Simulation summary

Al<sub>2</sub>AcGe<sub>2</sub> (I4/mmm)
functional: r²SCAN
magnetic moment: 0.00 μB/formula unit

cadmium sulfide (P6<sub>3</sub>/mmc)
functional: HSE06+D3
magnetic moment per formula unit: 0.00 μB

AlMnO<sub>3</sub> (P-1)
functional: r2SCAN+U
total spin moment: 0.00 μB per formula unit

HgCuTeI (Pmma)
functional: r²SCAN
magnetic moment: 0.00 μB/formula unit

Pa<sub>2</sub>Rb<sub>2</sub>S<sub>5</sub> (Cmce)
functional: r2SCAN+rVV10
total spin moment: 2.00 μB/formula unit

InPd<sub>2</sub>Np<sub>2</sub> (P4/mbm)
functional: PBEsol
remark: not the ground state
total magnetic moment per formula unit: 7.76 μB

CoMgSr<sub>3</sub>O<sub>6</sub> (C2/c)
functional: r2SCAN+U
magnetic moment: 1.00 μB/formula unit

MnZnAs<sub>2</sub>O<sub>7</sub> (P2<sub>1</sub>/c)
functional: r2SCAN+U
total magnetic moment: 0.00 μB per formula unit

zircon-type gadolinium vanadate
functional: PBE+U
remark: other calculations of this phase find no net moment
total magnetic moment per formula unit: 7.00 μB

Ir<sub>2</sub>CoTa (P4/mmm)
functional: r²SCAN
total spin moment: 0.00 μB per formula unit

Sn<sub>2</sub>ZnCoO<sub>6</sub> (R3)
functional: LDA
remark: another spin order may be lower
total magnetic moment per formula unit: 3.03 μB

ZnFe<sub>3</sub> (Cmmm)
functional: HSE06
remark: other calculations of this phase find no net moment
net magnetic moment: 8.48 μB per formula unit